Computed values

| Formula | Symmetry | Theory | Result |
|---|---|---|---|
| BaSrMg₅Cu₅ | Pmmm | PET-OMat-S (machine-learned potential) | volume of the unit cell 260.1 Å³; number of formula units Z 1; volume per atom 21.67 Å³ |
| Cs₂LiScBr₆ | P-3m1 | r²SCAN+rVV10 | volume of the unit cell (Z = 1) 316.9 Å³; volume per atom 31.69 Å³ |